DFT results

CsBrCl (C2/m) by r2SCAN => cell volume V (12 atoms) 502.9 Å³, volume per atom 41.91 Å³
CaSbO3 (R-3) by HSE06 => cell volume (hexagonal axes, Z = 6) 408.7 Å³
PtNiGeSi (Pmc21) by PBEsol => unit cell volume 111.9 Å³, number of formula units Z 2
Sr2AsBr (R-3m) by TPSS => unit cell volume (hexagonal axes, 12 atoms) 404.6 Å³